Computed values

1. Al2HgSe2 (P-6m2, #187): r2SCAN+rVV10 enthalpy of formation -0.61 eV per atom
2. Er2LaRb3Te6 (C2/m, #12): r2SCAN+rVV10 La-site V_zz 2.32 ×10²¹ V/m², η_Q(La) 0.12, unsigned quadrupole coupling constant (QCC) of La 11.5 MHz, highest zero-field quadrupole resonance frequency of the La nuclei 2.47 MHz
3. Br4FeH (Cc, #9): r2SCAN+U+rVV10 shortest H–Br bond length 1.63 angstrom, shortest Fe–Br bond length 2.29 angstrom
4. Al4As8B3Ga (Cm, #8): r²SCAN ρ_calc 4.343 g/cm^3, average nearest-neighbor distance ⟨d_NN⟩ 2.223 angstrom, lattice constant a 13.23 angstrom, b lattice parameter 7.583 angstrom, length of lattice vector c 6.535 angstrom, β angle of the conventional unit cell 109.2 degrees
5. FH5Rb2Si (I4mm, #107): PBEsol calculated electronic band gap 2.67 eV
6. Ga3Al3N4P2 (P3m1), -4.5% uniaxial strain along [11-20]: LDA average DOS within approximately ±0.4 eV of the Fermi level 0.096 states/eV per atom
7. Bi3InTe6 (R3m): r2SCAN+rVV10 isochoric specific heat capacity (298 K) 0.163 J g⁻¹ K⁻¹
8. LaMn3O12Ti4 (Im-3, #204): r2SCAN+U Ti 3d orbital occupancy per atom 2.0, centre of gravity of the occupied Ti 3d states with respect to the Fermi energy -5.83 eV, O 2p orbital occupancy per atom 5.0, centre of gravity of the occupied O 2p states with respect to the Fermi energy -5.56 eV
9. Co2Y13 (P-1, #2): r²SCAN elastic constant C24 -2.5 GPa, elastic constant C25 -2.6 GPa, elastic constant C26 -6.8 GPa, elastic constant C34 -1.1 GPa, elastic constant C35 4.6 GPa, elastic constant C36 1.4 GPa
10. MoNb3Ru2 (P4/mmm, #123): PET-OMat-S (machine-learned potential) C44 65.84 GPa, ν (Hill average) 0.353, speed of sound (longitudinal, polycrystalline) 5.676 km/s, v_t (polycrystal) 2.706 km/s, θ_D from elastic constants 356.7 K
11. AsC2Ti4 (Cmcm, #63): r²SCAN shortest Ti–C bond length 2.10 angstrom, shortest Ti–As bond length 2.51 angstrom
12. Cu3Se4Si (I-42m, #121): r²SCAN electronic density of states at the Fermi level N(E_F) 0.69 per eV per atom
13. NbFe6Al5 (Immm), (100) surface, ending in NbFe6Al5 over NbFe6Al5: r²SCAN work function 4.69 eV
14. Ni4Cu3Si (I4/mmm): r²SCAN V/N 10.8 A^3/atom
15. Cu2HgSiSe2Te2 (C2), S substituting for Te, 1 in 8: PBEsol calculated E_LUMO − E_HOMO 0.041 eV
16. Br6MnNa2Rb (P1, #1): r2SCAN+U+rVV10 energy separation to the next valence band of the same spin 0.11 eV, energy separation between the spin-up and spin-down valence-band maxima 0.06 eV